Simulation summary

| compound | space group | theory | remark | net moment [μB/formula unit] |
|---|---|---|---|---|
| MnCrGa2 | Fm-3m | rSCAN | another spin order may be lower | 4.63 |
| Th3O4S2 | #129 | r2SCAN+rVV10 | - | 0.00 |
| Ca2PdH5 | Immm | r2SCAN+rVV10 | - | 0.00 |
| AgTh2Sb3 | #115 | PBEsol | - | 0.00 |